DFT results

[optB88-vdW] dipotassium tetraborate (K2B4O7) in P-1: unit-cell volume (Z = 4) = 618.8 Å³
[GGA-PBEsol] Ni2MnAl in P4/mmm: unit-cell volume (4 atoms) = 46.68 Å³
[r²SCAN] Cu3ScO6 in C2/m: unit-cell volume = 236.0 Å³, number of atoms in the cell = 20
[PET-OMAD-S (machine-learned potential)] ordered Sn0.2Si0.4Ge0.4 in Cm: unit-cell volume = 471.9 Å³, number of atoms in the cell = 20, volume per atom = 23.59 Å³
[r²SCAN] Li2PdNbO2 in P-6m2: unit-cell volume (6 atoms) = 67.08 Å³, volume per atom = 11.18 Å³
[PBE+U] Gd6Cd22Al in Fm-3m: unit-cell volume = 2775 Å³, number of atoms in the cell = 116
[rVV10] C10H7P3 in P-1: unit-cell volume (Z = 2) = 490.8 Å³
[r²SCAN] MgGaF3 in Pm-3m: unit-cell volume (5 atoms) = 63.50 Å³